HSEsol predicts that VMn3 (Pm-3m) has a density of states N(E) averaged over approximately E$_F$ ± 0.2 eV of 0.677 states/eV per atom and an avg. Fermi velocity v$_F$ of 5.175 10⁵ m/s.
r²SCAN predicts that orthorhombic Sr$_2$LaTaN$_4$ (Pmn2$_1$) has a highest linear electro-optical (Pockels) coefficient of 7.48 pm/V, a maximum electro-optic figure of merit n³r of 94.8 pm/V and a max. EO figure of merit n³r/ε$_r$ (ε$_r$ parallel to the field) of 5.97 pm/V.
r²SCAN predicts that cubic HfO$_2$ (Pa$\bar{3}$) has an electron effective mass m* of 0.67 m0.
r²SCAN+rVV10 predicts that monoclinic Rb$_6$AlSb$_3$ (P2$_1$/m) has a root-mean-square displacement of Rb along one axis at 298 K of 0.184 Å, a root-mean-square displacement of Al along one axis at 298 K of 0.134 Å and a root-mean-square displacement of Sb along one axis at 298 K of 0.152 Å.